{"compound": "cubic Co2FeAl(110)/cubic YB6(110)", "method": "r²SCAN+rVV10", "interfacial work of separation [J/m^2]": 3.26, "minimum interfacial distance [Å]": 2.00, "work function of the film minus that of the substrate [eV]": -0.70}
{"compound": "NaY2RuIrH12", "space_group": "R3m", "method": "r²SCAN", "calculated bandgap energy [eV]": 2.7}
{"compound": "ZnGa2SeS3", "space_group": "P1", "method": "r²SCAN", "ratio of bulk to shear moduli (K/G)": 1.62, "P-wave velocity V_P [km/s]": 4.67, "sound velocity v_T (shear mode) [km/s]": 2.72, "average speed of sound [km/s]": 3.02, "Debye temp. [K]": 322, "minimum phonon thermal conductivity [W/m·K]": 0.72}
{"compound": "Sr5Bi2OS", "space_group": "P4/mmm", "method": "r²SCAN and r²SCAN+rVV10", "remark": "has imaginary modes", "ε_inf": 6.99, "RI": 2.64, "birefringence": 0.110, "normal-incidence reflectivity from ε_∞": 0.204, "electronic polarizability volume [Å³ per formula unit]": 44.5, "ω_LO,max [cm-1]": 358}
{"compound": "CuGa2O4", "space_group": "I41/amd", "method": "r²SCAN+U", "ΔE_f [eV per atom]": -1.7, "observed": "CuGa2O4 (Fd-3m): formation enthalpy = -1228 kJ/mol (298 K)"}
{"compound": "TmBi2O4Br", "space_group": "P4/mmm", "method": "r²SCAN", "mean Bader charge on thulium atoms [e]": 2.26, "mean Bader charge on bismuth atoms [e]": 1.86, "mean Bader charge on oxygen atoms [e]": -1.32, "mean Bader charge on bromine atoms [e]": -0.72}
{"compound": "FrICl2", "space_group": "R-3m", "method": "r²SCAN+rVV10 shifted to the HSE06 gap", "static index of refraction (electronic only)": 1.94, "ε_inf": 3.78, "refractive index at 589 nm": 2.01, "long-wavelength birefringence": 0.624, "Δn at 589 nm": 0.730, "direct optical absorption onset E_onset at 1 μm⁻¹ [eV]": 3.64}
{"compound": "GeBiTe3", "space_group": "R-3", "method": "PBEsol+D3(BJ)", "ΔE_f [eV per atom]": -0.1}